According to DFT-r2SCAN, Cr3 Mn3 Ni16 Si7 [R3m] has a mean atomic volume of 12 Å3/atom.
According to DFT-r2SCAN, a-Co53B26Fe21 (remark: a learned potential made the glass) has a specific mass of 7.92 g/cm³.
At the DFT-r2SCAN level, Ag1 Cl6 V1 [R-3] shows an average electron effective mass of 1.50 m_e.
At the DFT-r2SCAN level, Au2 Ti3 Zn4 [C2/m] shows a 3d-projected local density of states at the Fermi level per eV per titanium atom of 1.15, a 5d-projected local density of states at the Fermi level per eV per gold atom of 0.082 and a 3d-projected local density of states at the Fermi level per eV per zinc atom of 0.015.
According to r2SCAN with HSE06 band edges, an O vacancy in Ba1 Ge4 O9 [P321] (at (x, y, z) = (0.25, 0.51, 0.33), Wyckoff 6g) (remark: further charges may be stable; The perfect crystal gains by a distortion that a defect or a carrier set off in another calculation, so it is probably unstable at 0 K, and these numbers are for the undistorted form) has a ZPL position for electron capture by a center of charge +1 of 2.73 eV, a lattice relaxation energy for electron capture by the +1 charge state of 1.60 eV, an average phonon energy for electron capture in charge state +1 of 49 meV, a Huang–Rhys factor (lower bound) for electron capture in the +1 charge state of 32.5, a classical electron capture barrier ΔE_b (initial charge +1) of 0.20 eV and an emission peak energy for radiative electron capture in charge state +1 of 1.14 eV.
At the r2SCAN+rVV10 level, Cl1 In1 O1 [Pmmn] (600 K) shows a frequency ω at which the normalized cumulative κ_L of 100 nm grains reaches 50% of 79 cm⁻¹ and a frequency ω at which the normalized cumulative κ_L of 100 nm grains reaches 90% of 370 cm⁻¹.
At the DFT-r2SCAN level, Al3 Ge2 Ru1 Y3 [P-62m] shows a Ru–Al nearest-neighbor distance of 2.64 angstrom, an Al–Ge nearest-neighbor distance of 2.78 angstrom and an Y–Ru nearest-neighbor distance of 2.91 angstrom.
At the DFT-r2SCAN level, Fe5Rh3 [Cmmm] (remark: metallic, and in good metals electrons carry most of the heat) shows a Pugh ratio (K/G) of 1.99, a longitudinal wave speed c_L of 6.12 km s⁻¹, a transverse sound velocity of 3.36 km s⁻¹, an average elastic wave velocity v_m of 3.74 km s⁻¹, a Debye temperature θ_D of 473 K and a theoretical minimum κ_L of 1.3 W/mK.
At the r2SCAN + SOC level, NaBiTeS [R3m] shows a valence-band spin splitting of 0.00 meV, a spin splitting of the conduction band of 0.00 meV and a spin-splitting coefficient α_CB of 0.17 eV Å.
At the r2SCAN+rVV10 level, amorphous Ga38In34Zn28 oxide (remark: a learned potential made the glass) shows a specific mass of 5.84 g/cm³.
At the DFT-r2SCAN level, Au migration by the interstitial mechanism in Si (diamond-cubic, charge +1) shows an energy barrier for migration in three dimensions of 0.16 eV.
At the DFT-r2SCAN level, Ag1 Ge1 S7 Y3 [P6_3] (600 K) shows a lattice contribution to the thermal conductivity of 0.81 W/mK, a κ_L (isotopically pure) of 0.82 W/mK, a phonon thermal conductivity κ_ph in grains of size 100 nm of 0.76 W/mK, a thermal diffusivity α (lattice only) of 0.42 mm²/s, a C_V of 1.93 MJ/(m³ K) and a heat-capacity-weighted anharmonic linewidth (% of frequency) of 5.8.
At the r2SCAN+rVV10 level, Ni1 O12 S2 [P-1] shows a Drude plasma energy ħΩ_p of 0.26 eV, a root-mean-square Fermi velocity of 0.29 ×10⁵ m/s, a product of resistivity and mean free path of 238 ×10⁻¹⁶ Ω m², a lowest Drude plasma frequency of 0.03 eV, a max. plasma freq. of 0.42 eV and a figure of merit ρλ along the optimal transport axis of 96.3 ×10⁻¹⁶ Ω m².
At the DFT-HSE06 level, Co1 Ge1 Rh1 Ti1 [R3m] ((0001) plane strained biaxially by -0.8%) shows a computed electronic band gap of 1.0 eV.
At the DFT-r2SCAN level, glassy 29.9Al2O3-31.2TiO2-19.5MgO-19.5SiO2 (mol%) (remark: a learned potential made the glass) shows an ε(0) of 10.766.
At the r2SCANh level, Hg2 O4 W1 [C2/c] shows a high-frequency dielectric constant ε_∞ of 5.29, a lowest optical phonon frequency ω_opt(Γ) of 45 cm⁻¹ and a highest phonon frequency at Γ with the non-analytical term correction of 939 cm⁻¹.
According to PBEsol on HSE06 bands + SOC, valence-band holes in gamma-GaSe [R3m] has a μ_drift (∥ a, 300 K) of 50 cm² V⁻¹ s⁻¹ and a μ_drift (∥ c, 300 K) of 280 cm² V⁻¹ s⁻¹.
According to DFT-r2SCAN, Au2 Ge2 Sr1 [I4/mmm] has a r.m.s. amplitude of thermal vibration of Sr along the c-axis at T = 298 K of 0.109 angstrom, a root-mean-square displacement of strontium perpendicular to the c axis at 298 K of 0.100 angstrom, a r.m.s. amplitude of thermal vibration of Au along the c-axis at T = 298 K of 0.132 angstrom, a root-mean-square displacement of gold perpendicular to the c axis at 298 K of 0.146 angstrom, a r.m.s. amplitude of thermal vibration of Ge along the c-axis at T = 298 K of 0.121 angstrom and a root-mean-square displacement of germanium perpendicular to the c axis at 298 K of 0.122 angstrom.
According to DFT-r2SCAN, Cu6InO8Cl [Fm-3m] has a B_0 of 165 GPa.
According to DFT-r2SCAN, Ga3 Pt2 Sc2 Si1 [Cm] has an elastic tensor component C44 of 93.3 GPa, an elastic tensor component C55 of 79.6 GPa, an elastic tensor component C66 of 57.1 GPa, an elastic tensor component C15 of 3.1 GPa, an elastic tensor component C25 of 1.5 GPa and an elastic tensor component C35 of 6.1 GPa.
According to SevenNet-0 (machine-learned potential), F6 Li2 Pb1 [P-31m] (remark: without LO-TO splitting) has a highest Γ-point phonon frequency of 446 cm⁻¹.
At the DD-RSH-CAM level, Mg substituting for Sc in ScAlO3 perovskite [Pnma] (remark: further charges may be stable) shows a (0/+) defect level above the top of the valence band of 1.35 eV, a (0/+) defect level below the bottom of the conduction band of 6.89 eV, a (-/0) defect level above the top of the valence band of 1.44 eV and a (-/0) defect level below the bottom of the conduction band of 6.80 eV.
According to r2SCAN+rVV10, Mo1 S2 Te4 W2 [P3m1] has an imaginary dielectric function ε_2 (interband only) at 0.5 eV of 0.03, an imaginary dielectric function ε_2 (interband only) at 0.75 eV of 0.02, an imaginary dielectric function ε_2 (interband only) at 1 eV of 0.04, an imaginary dielectric function ε_2 (interband only) at 1.25 eV of 0.59, an imaginary dielectric function ε_2 (interband only) at 1.5 eV of 6.1 and an imaginary dielectric function ε_2 (interband only) at 2 eV of 11.
According to r2SCAN with HSE06 band edges, a Na vacancy in orthorhombic carnegieite NaAlSiO4 (on the 4a site, fractional coordinates 0.02, 0.05, 0) (remark: further charges may be stable) has a number of unpaired spins in charge state 0 of 1 and a number of unpaired spins in charge state -1 of 0.00.